Computed values

formula & symmetry & functional & result \\
\hline
Zr3Zn2O & #213 & r2SCAN & Bader partial charge averaged over Zr sites 1.07 e; Bader partial charge averaged over Zn sites -0.85 e; Bader partial charge averaged over O sites -1.50 e \\
GdPd2O4 & #88 & r2SCAN & Bader partial charge averaged over Gd sites 2.21 e; Bader partial charge averaged over Pd sites 1.02 e; Bader partial charge averaged over O sites -1.06 e \\
Cr2CoRu & Pmmm & r2SCAN & Bader partial charge averaged over Cr sites 0.48 e; Bader partial charge averaged over Co sites -0.15 e; Bader partial charge averaged over Ru sites -0.81 e \\
La5AuIn4 & #123 & r2SCAN & Bader partial charge averaged over La sites 1.24 e; Bader partial charge averaged over Au sites -1.48 e; Bader partial charge averaged over In sites -1.18 e \\
Ca2YAgAu2In3 & #38 & r2SCAN & Bader partial charge averaged over Ca sites 1.39 e; Bader partial charge averaged over Y sites 1.71 e; Bader partial charge averaged over Ag sites -0.85 e; Bader partial charge averaged over Au sites -1.54 e; Bader partial charge averaged over In sites -0.19 e \\
C2H9Cl2NNiO4 & #4 & r²SCAN+U+rVV10 & Bader partial charge averaged over N sites -1.12 e; Bader partial charge averaged over H sites 0.47 e; Bader partial charge averaged over Ni sites 1.35 e; Bader partial charge averaged over C sites 1.00 e; Bader partial charge averaged over O sites -1.24 e; Bader partial charge averaged over Cl sites -0.72 e \\
RbBaSbSe4 & P21/m & r²SCAN+rVV10 & Bader partial charge averaged over Rb sites 0.83 e; Bader partial charge averaged over Ba sites 1.48 e; Bader partial charge averaged over Sb sites 1.17 e; Bader partial charge averaged over Se sites -0.87 e \\
HgCN2 & #14 & r²SCAN+rVV10 & Bader partial charge averaged over Hg sites 1.00 e; Bader partial charge averaged over C sites 1.73 e; Bader partial charge averaged over N sites -1.37 e \\
YFeRuGe2 & #119 & r2SCAN & Bader partial charge averaged over Y sites 1.71 e; Bader partial charge averaged over Fe sites 0.31 e; Bader partial charge averaged over Ru sites -0.69 e; Bader partial charge averaged over Ge sites -0.66 e \\
Y6Ru2Ga & #71 & r2SCAN & Bader partial charge averaged over Y sites 1.19 e; Bader partial charge averaged over Ru sites -2.46 e; Bader partial charge averaged over Ga sites -2.19 e \\
HfPd4Zn3 & #51 & r2SCAN & Bader partial charge averaged over Hf sites 1.76 e; Bader partial charge averaged over Pd sites -0.71 e; Bader partial charge averaged over Zn sites 0.36 e \\
Ag3BSe4 & #31 & r2SCAN & Bader partial charge averaged over Ag sites 0.36 e; Bader partial charge averaged over B sites 0.87 e; Bader partial charge averaged over Se sites -0.49 e \\
Ca2In & P63/mmc & r2SCAN & Bader partial charge averaged over Ca sites 1.25 e; Bader partial charge averaged over In sites -2.50 e \\
La2Ir3PdGa4 & #115 & r2SCAN & Bader partial charge averaged over La sites 1.66 e; Bader partial charge averaged over Ir sites -1.39 e; Bader partial charge averaged over Pd sites -0.63 e; Bader partial charge averaged over Ga sites 0.38 e \\
Ag2AuPSe4 & I-4 & r²SCAN+rVV10 & Bader partial charge averaged over Ag sites 0.36 e; Bader partial charge averaged over Au sites 0.05 e; Bader partial charge averaged over P sites 0.51 e; Bader partial charge averaged over Se sites -0.32 e \\
Mn2Al3 & #139 & r2SCAN & Bader partial charge averaged over Mn sites -0.52 e; Bader partial charge averaged over Al sites 0.35 e \\